{"compound": "C9H10Cl2CuN2", "space_group": "P-1", "method": "r2SCAN+rVV10", "Pugh's ratio B/G": 2.35, "longitudinal sound velocity [km s⁻¹]": 3.40, "shear wave velocity [km s⁻¹]": 1.77, "Debye sound velocity v_D [km s⁻¹]": 1.98, "Debye temperature T_D [K]": 266, "κ_min [W m-1 K-1]": 0.78}
{"compound": "Bi2Cu2O2TeS", "space_group": "P4mm", "method": "r2SCAN", "Pugh's ratio B/G": 2.50, "longitudinal sound velocity [km s⁻¹]": 3.79, "shear wave velocity [km s⁻¹]": 1.94, "Debye sound velocity v_D [km s⁻¹]": 2.17, "Debye temperature T_D [K]": 247, "κ_min [W m-1 K-1]": 0.62}
{"compound": "NdOs2Si2", "space_group": "I4/mmm", "method": "r2SCAN", "remark": "metallic, and in good metals electrons carry most of the heat", "Pugh's ratio B/G": 1.66, "longitudinal sound velocity [km s⁻¹]": 5.05, "shear wave velocity [km s⁻¹]": 2.91, "Debye sound velocity v_D [km s⁻¹]": 3.24, "Debye temperature T_D [K]": 372, "κ_min [W m-1 K-1]": 0.90}
{"compound": "SrAuO2", "space_group": "C2/m", "method": "r2SCAN", "Pugh's ratio B/G": 2.66, "longitudinal sound velocity [km s⁻¹]": 4.09, "shear wave velocity [km s⁻¹]": 2.05, "Debye sound velocity v_D [km s⁻¹]": 2.30, "Debye temperature T_D [K]": 272, "κ_min [W m-1 K-1]": 0.72}
{"compound": "Sc4PdZn2Ga", "space_group": "R-3m", "method": "r2SCAN", "remark": "metallic, and in good metals electrons carry most of the heat", "Pugh's ratio B/G": 1.95, "longitudinal sound velocity [km s⁻¹]": 5.29, "shear wave velocity [km s⁻¹]": 2.92, "Debye sound velocity v_D [km s⁻¹]": 3.25, "Debye temperature T_D [K]": 367, "κ_min [W m-1 K-1]": 0.89}
{"compound": "CH3EuO7S", "space_group": "P43", "method": "r2SCAN+rVV10", "Pugh's ratio B/G": 2.04, "longitudinal sound velocity [km s⁻¹]": 5.20, "shear wave velocity [km s⁻¹]": 2.84, "Debye sound velocity v_D [km s⁻¹]": 3.16, "Debye temperature T_D [K]": 430, "κ_min [W m-1 K-1]": 1.3}
{"compound": "Mn3Sn2Ge", "space_group": "P6/mmm", "method": "r2SCAN", "remark": "metallic, and in good metals electrons carry most of the heat", "Pugh's ratio B/G": 1.46, "longitudinal sound velocity [km s⁻¹]": 4.99, "shear wave velocity [km s⁻¹]": 2.98, "Debye sound velocity v_D [km s⁻¹]": 3.30, "Debye temperature T_D [K]": 375, "κ_min [W m-1 K-1]": 0.89}
{"compound": "Sc4ZrP5", "space_group": "Immm", "method": "r2SCAN", "remark": "metallic, and in good metals electrons carry most of the heat", "Pugh's ratio B/G": 1.44, "longitudinal sound velocity [km s⁻¹]": 7.50, "shear wave velocity [km s⁻¹]": 4.50, "Debye sound velocity v_D [km s⁻¹]": 4.98, "Debye temperature T_D [K]": 559, "κ_min [W m-1 K-1]": 1.3}
{"compound": "MgNi3", "space_group": "R-3m", "method": "r2SCAN", "remark": "metallic, and in good metals electrons carry most of the heat", "Pugh's ratio B/G": 2.13, "longitudinal sound velocity [km s⁻¹]": 5.99, "shear wave velocity [km s⁻¹]": 3.22, "Debye sound velocity v_D [km s⁻¹]": 3.60, "Debye temperature T_D [K]": 461, "κ_min [W m-1 K-1]": 1.3}
{"compound": "Ca2TiGeO6", "space_group": "P4/mmm", "method": "r2SCAN", "Pugh's ratio B/G": 1.61, "longitudinal sound velocity [km s⁻¹]": 9.02, "shear wave velocity [km s⁻¹]": 5.26, "Debye sound velocity v_D [km s⁻¹]": 5.83, "Debye temperature T_D [K]": 783, "κ_min [W m-1 K-1]": 2.2}
{"compound": "Zr5Mn4Rh", "space_group": "P4/mmm", "method": "r2SCAN", "remark": "metallic, and in good metals electrons carry most of the heat", "Pugh's ratio B/G": 2.77, "longitudinal sound velocity [km s⁻¹]": 4.42, "shear wave velocity [km s⁻¹]": 2.18, "Debye sound velocity v_D [km s⁻¹]": 2.45, "Debye temperature T_D [K]": 275, "κ_min [W m-1 K-1]": 0.69}
{"compound": "Mg2TeS", "space_group": "P3m1", "method": "r2SCAN+rVV10", "Pugh's ratio B/G": 2.93, "longitudinal sound velocity [km s⁻¹]": 4.63, "shear wave velocity [km s⁻¹]": 2.24, "Debye sound velocity v_D [km s⁻¹]": 2.52, "Debye temperature T_D [K]": 249, "κ_min [W m-1 K-1]": 0.56}